Simulation summary

Bi4Rh [P4/nbm, tetragonal] by r2SCAN+rVV10 (remark: metallic, and in good metals electrons carry most of the heat) -> bulk-to-shear modulus ratio 4.09, speed of sound (longitudinal) 2.80 km s⁻¹, shear sound velocity 1.20 km s⁻¹, mean acoustic wave velocity 1.36 km s⁻¹, Debye characteristic temperature 135 K, minimum lattice thermal conductivity 0.32 W/m-K
Ti4Sc2BeLiN7 [R3m, rhombohedral] by r2SCAN with the coupling to phonons -> electronic heat capacity coefficient γel (r2SCAN functional) 17.27 mJ/(mol K²)
GaNi2Fe2 [R-3m, rhombohedral] by DFT (r2SCAN) -> principal component of the electric field gradient at the gallium site 0.76 ×10²¹ V/m², gallium electric field gradient (EFG) asymmetry parameter 0.01, unsigned quadrupole coupling constant (QCC) of Ga 3.13 MHz, highest Ga NQR frequency 1.56 MHz
RuAgO3 [R-3, rhombohedral] by DFT (r2SCAN) -> principal component of the electric field gradient at the silver site 1.24 ×10²¹ V/m², silver electric field gradient (EFG) asymmetry parameter 0.00, principal component of the electric field gradient at the ruthenium site 5.96 ×10²¹ V/m², ruthenium electric field gradient (EFG) asymmetry parameter 0.00, unsigned quadrupole coupling constant (QCC) of Ru 66.3 MHz, highest Ru NQR frequency 19.9 MHz